Calculated properties

Compound; Method; Remark; Result; experiment
Pnma SrSnO3(001) on P42/mnm SnO2(100); r²SCAN+rVV10 with HSE06 band edges; -; "valence offset (film less substrate) -0.335 eV; conduction offset (film less substrate) 0.386 eV"; -
P-3m1 Ac2O3(0001) on F-43m InP(111)B; r²SCAN+rVV10 with HSE06 band edges; -; "valence offset (film less substrate) -1.98 eV; conduction offset (film less substrate) 1.52 eV"; -
zinc metatitanate (101̄4)/copper gallium sulfide (110) stack; r²SCAN+rVV10 with HSE06 band edges; -; "valence offset (film less substrate) -2.77 eV; conduction offset (film less substrate) -0.192 eV"; -
GST124(0001)/vanadium pentoxide (001) stack; r²SCAN+rVV10 with HSE06 band edges; -; valence offset (film less substrate) 2.48 eV; -
lanthanum disilicate (011)/tetragonal barium titanate (110) stack; r²SCAN+rVV10 with HSE06 band edges; -; "valence offset (film less substrate) -0.817 eV; conduction offset (film less substrate) 2.85 eV"; -
magnesium orthosilicate (101)/zinc oxide (101̄0) stack; r²SCAN+rVV10 with HSE06 band edges; -; "valence offset (film less substrate) -0.920 eV; conduction offset (film less substrate) 3.34 eV"; -
P-6m2 GaSe(0001) on R-3m TlSbTe2(0001); r²SCAN+rVV10 with HSE06 band edges; -; valence offset (film less substrate) -1.62 eV; -
cubic copper(I) iodide (100)/gallium antimonide (100) stack, coincidence cell 2; r²SCAN+rVV10; not checked against measurements; "valence offset (film less substrate) 0.23 eV; conduction offset (film less substrate) 1.47 eV"; -
tetragonal lead titanate (100)/lanthanum fluorosulfide (001) stack; r²SCAN+rVV10 with HSE06 band edges; -; "valence offset (film less substrate) 0.73 eV; conduction offset (film less substrate) 1.24 eV"; -
Fm-3m RbF(100) on F-43m CdSe(100); r²SCAN+rVV10 with HSE06 band edges; -; "valence offset (film less substrate) -3.33 eV; conduction offset (film less substrate) 3.02 eV"; -
lead sulfide (100)/La₄O₄Se₃(100) stack; r²SCAN+rVV10 with HSE06 band edges; -; valence offset (film less substrate) 1.15 eV; -
gallium arsenide (110)/InGaP₂(100) [zincblende (110)] stack; r²SCAN+rVV10 with HSE06 band edges; -; "valence offset (film less substrate) 0.408 eV; conduction offset (film less substrate) -0.0672 eV"; "the interface of Ga0.5In0.5P with GaAs: conduction band offset 0.221 eV (Ga0.5In0.5P's edge is the higher, film, lattice-matched, from well depth fitted to low-temperature absorption spectrum, infrared intersubband absorption); the interface of GaAs with Ga0.5In0.5P: valence band offset 0.3 eV (GaAs's edge is the higher)"
lanthanum phosphide (100)/yttrium fluoride (010) stack; r²SCAN+rVV10 with HSE06 band edges; -; "valence offset (film less substrate) 7.01 eV; conduction offset (film less substrate) -3.23 eV"; -
boron(011̄2)/praseodymium oxyselenide (0001) stack; r²SCAN+rVV10 with HSE06 band edges; 4f levels left out; "valence offset (film less substrate) 1.86 eV; conduction offset (film less substrate) 0.906 eV"; -
F-43m ZnTe(110) on P-4m2 CdZnTe2(100) [zincblende (110)], fit 2; r²SCAN+rVV10 with HSE06 band edges; not checked against measurements; "valence offset (film less substrate) -0.03 eV; conduction offset (film less substrate) 0.48 eV"; -
indium nitride (112̄0)/InGaP₂(100) [zincblende (110)] stack; r²SCAN+rVV10 with HSE06 band edges; -; "valence offset (film less substrate) -0.54 eV; conduction offset (film less substrate) -1.64 eV"; -
Sr₄P₂O(101)/tin selenide (100) [Pnma] stack; r²SCAN+rVV10 with HSE06 band edges; -; "valence offset (film less substrate) -0.0961 eV; conduction offset (film less substrate) 0.827 eV"; -
zinc oxide (112̄0)/ScAl₃N₄(010) [wurtzite (11-20)] stack; r²SCAN+rVV10 with HSE06 band edges; -; "valence offset (film less substrate) -0.338 eV; conduction offset (film less substrate) -2.86 eV"; -
tantalum borate (100)/germanium(110) stack; r²SCAN+rVV10 with HSE06 band edges; -; "valence offset (film less substrate) -3.92 eV; conduction offset (film less substrate) 0.704 eV"; -
tetragonal germanium dioxide (100)/barium tungstate (101) stack; r²SCAN+rVV10 with HSE06 band edges; -; "valence offset (film less substrate) -2.95 eV; conduction offset (film less substrate) -5.41 eV"; -
CsCuO(110)/NaMgAs(001) stack, coincidence cell 2; r²SCAN+rVV10 with HSE06 band edges; -; "valence offset (film less substrate) -0.805 eV; conduction offset (film less substrate) -0.373 eV"; -
calcium fluoride (111)/tetragonal barium titanate (100) stack; r²SCAN+rVV10 with HSE06 band edges; -; "valence offset (film less substrate) -2.77 eV; conduction offset (film less substrate) 3.44 eV"; -
calcium titanate (010)/cubic zinc sulfide (100) stack, coincidence cell 2; r²SCAN+rVV10 with HSE06 band edges; -; "valence offset (film less substrate) -1.33 eV; conduction offset (film less substrate) -0.810 eV"; -
titanium nickel tin (110)/cubic cadmium sulfide (110) stack; r²SCAN+rVV10 with HSE06 band edges; -; "valence offset (film less substrate) 1.54 eV; conduction offset (film less substrate) 0.0245 eV"; -